MoLiRbO4 (Cc) / r2SCAN (remark: signs depend on the cell's orientation) / piezoelectric strain tensor component d31: -3.1 pC/N / piezoelectric strain tensor component d32: -8.0 pC/N / piezoelectric strain tensor component d33: 10.9 pC/N / piezoelectric strain tensor component d35: 8.9 pC/N
Al6AuY2Ge4 (R-3m) / r2SCAN / interband part of Im ε(ω) at a photon energy of 3 eV: 17 / interband part of Im ε(ω) at a photon energy of 5 eV: 11
ZnCuAgSiSe4 (I-4) / GW (G0W0 from HSE06) / calculated E_gap: 2.03 eV
Cs2Rb3KI6 (C2/m) / r2SCAN+rVV10 / E above hull: 22 meV atom⁻¹ / atomisation energy per atom: 2.86 eV atom⁻¹ / volumetric mass density: 3.63 g cm⁻³ / formation enthalpy with spin-orbit coupling: -1.703 eV atom⁻¹
CrInCs2Cl6 (Fm-3m) / r2SCAN+U+rVV10 shifted to the HSE06 gap / static refractive index n(0): 2.31 / high-frequency dielectric constant: 5.33 / refractive index at 589 nm: 2.64 / optical absorption edge at 1 μm⁻¹ (direct transitions only): 1.69 eV / calculated onset–gap separation (E_onset − E_gap): 0.00 eV / optical absorption edge at 10 μm⁻¹ (direct transitions only): 1.79 eV
LuNaSiO4 (Pnma) / r2SCAN / cV(298 K): 0.433 kJ/(kg K)
RbPaS3 (Pm-3m), Zr on Pa's site, in the growth that favours it most / r2SCAN+rVV10 with HSE06 band edges (remark: further charges may be stable) / formation energy at the VBM for charge state +1: 0.84 eV / formation energy at the VBM for charge state -1: 1.21 eV
Cu4Zn2Ca (I4/mmm) / PET-OMAD-S (machine-learned potential) / volume: 14.2 A^3/atom
Ga2Mn3CrHf6N2 (R-3m), double counting: fixed, bands: r2scan, kelvin: 600 / r2SCAN+DMFT at 600 K with a fixed double counting, paramagnetic / band gap of the paramagnetic state from DMFT: 0.0 eV / long-time local moment from DMFT: 1.84 μB / instantaneous on-site magnetic moment m_inst (DMFT): 2.66 μB
Co3Ge4 (C2/m) / r2SCAN / stiffness matrix element C11: 253 GPa / stiffness matrix element C12: 75.6 GPa / stiffness matrix element C13: 60.7 GPa / stiffness matrix element C22: 206 GPa / stiffness matrix element C23: 120 GPa / stiffness matrix element C33: 216 GPa
Pd2Cu8Zn (P-1) / r2SCAN / calculated E_gap: 0.00 eV
Ca2MgBiN (P4/mmm), at 300 K / r2SCAN (remark: metallic, and in good metals electrons carry most of the heat; the lattice part leaves out scattering by electrons, so may be too high) / lattice thermal conductivity (kL): 5.1 W/m-K / κ_lat without phonon-isotope scattering: 5.1 W/m-K / κL at 100 nm grain size: 3.6 W/m-K / lattice thermal diffusivity αL: 2.9 mm²/s / volumetric specific heat at constant volume: 1.76 MJ/(m³ K) / anharmonic phonon linewidth as a percentage of phonon frequency (weighted by heat capacity): 2.2
DyB2C2 (P4/mbm) / PBEsol / shear modulus: 137 GPa / Young's modulus: 332 GPa
Cs2SCl6 (Fm-3m) / r2SCAN+rVV10 / electric field gradient Vzz at Cs: 0.00 ×10²¹ V/m² / electric field gradient Vzz at S: 0.00 ×10²¹ V/m² / electric field gradient Vzz at Cl: 24.7 ×10²¹ V/m² / asymmetry parameter η of the Cl EFG tensor: 0.00 / Cl quadrupolar coupling constant CQ (absolute value): 48.7 MHz / max. NQR freq. (Cl): 24.4 MHz
ThBC (P4_122) / r2SCAN / 400–700 nm absorption cross section per volume of a sphere in water in the small-particle limit: 20 μm²/μm³ / 700–1350 nm absorption cross section per volume of a sphere in water in the small-particle limit: 9.5 μm²/μm³
Sn3ZnRu2Mg3 (P-62m) / r2SCAN / electric field gradient Vzz at Sn: -8.36 ×10²¹ V/m² / asymmetry parameter η of the Sn EFG tensor: 0.32